Simulation summary

r²SCAN fit to orders, mean field predicts that rhombohedral LiMnAs [#166] (transition: Néel) has a MFA antiferromagnetic transition temperature T_N by energy-mapping analysis of 815 K.
r²SCAN+U fit to orders gives monoclinic CoFeVO5 [#15] (transition: Néel) a MFA antiferromagnetic transition temperature T_N by energy-mapping analysis of 446 K, a Curie-Weiss temperature from energy mapping of -343 K, a spin-wave bandwidth (total-energy mapping method) of 59 meV and a magnon velocity vm by energy-mapping analysis of 18.0 km s⁻¹.